r2SCAN predicts that GaCu2Pt5Y2 (space group #127) has a field gradient Vzz (Y) of -4.28 ×10²¹ V/m², a field gradient's asymmetry (Y) of 0.26, a field gradient Vzz (Cu) of -4.34 ×10²¹ V/m², a field gradient's asymmetry (Cu) of 0.40, a quadrupole coupling size (Cu) of 23.1 MHz and a highest NQR line (Cu) of 11.8 MHz.

r2SCAN predicts that HfBiCa2O6 (space group #146) has a calculated non-polar reference's band gap of 0.16 eV.

r2SCAN + SOC gives electrons in GeOSe (space group P21/c) a Seebeck coefficient at 900 K (doping 1e+18 per cm³) of -584 μV/K, a Seebeck coefficient at 900 K (doping 1e+19 per cm³) of -387 μV/K, a Seebeck coefficient at 900 K (doping 1e+20 per cm³) of -202 μV/K and a Seebeck coefficient at 900 K (doping 1e+21 per cm³) of -73 μV/K.

r2SCAN+rVV10 gives C14H18O10S2 (space group #2) a nearest neighbours (H–O) of 1.01 Å, a nearest neighbours (C–H) of 1.08 Å, a nearest neighbours (C–O) of 1.22 Å, a nearest neighbours (C–C) of 1.39 Å and a nearest neighbours (O–S) of 1.54 Å.

r2SCAN predicts that HoSe2 (0 0 1) (space group #129) (outermost layer Se, subsurface Ho) has a tensile surface stress averaged over directions of 2.8 N/m.

r2SCAN+U+rVV10 gives SnMnGe2Br8 (space group #2) a formation energy of -0.76 eV per atom.

HSE06 gives La4Cu4O4SSe3 (space group P4mm) (+1.6% uniaxial strain along [110], other dimensions held) (remark: doubtful: the result may have an error that comes from the set-up or the analysis) a mean electron effective mass of 0.38 electron masses.

r2SCAN+rVV10 gives C12H13N3O5 (space group #2) a mean electron effective mass of 6.10 electron masses.

r2SCAN predicts that RhTa5 (space group #12) has a volume of 17.2 Å³ per atom.

r2SCAN predicts that MnReGe2 (space group #31) has a net magnetic moment of 0.00 μB per atom.

PBEsol predicts that VRuCoCd (space group P4mm) (remark: without LO-TO splitting) has a highest zone-center phonon frequency of 274 cm⁻¹.

r2SCAN gives AlSi2B4O6N4H (space group #1) a density of 2.55 g/cm³, an energy above competing phases of 17 meV/atom and a cohesive energy of 6.40 eV/atom.

r2SCAN predicts that InRu3Y4 (space group #123) has a unscreened plasma energy of free electrons of 4.47 eV, a least unscreened plasma energy over polarisations of 4.26 eV, a lowest plasmon of 11.42 eV, a plasmonic quality −ε1/ε2 at 633 nm of 0.20, a sunlight absorbed by an opaque piece of 43 % and a daylight through a 10 nm film of 35 %.

r2SCAN+rVV10 gives Fm-3m Au(111) on C2/c Nb2O5(100) (remark: this method failed a lab check: work of separation) a work of separation of 0.608 J/m².

r2SCAN gives Mo4Nb3 (space group #139) a shear modulus of 87.1 GPa, a Young's modulus of 232 GPa, a Poisson ratio of 0.33, a density of 9.50 g/cm³, a hydrostatic bulk modulus of 231 GPa and a universal anisotropy index of 0.71.

r2SCAN with HSE06 band edges gives Ca on Rb's site in Rb3PdH5 (space group P4/mbm) (site 4h at 0.18 0.68 0.5, in equilibrium with the phases into which the crystal would decompose) (remark: further charges may be stable) a formation energy with Fermi level at valence band top (charge +1) of -1.76 eV and a formation energy with Fermi level at valence band top (charge -1) of 4.73 eV.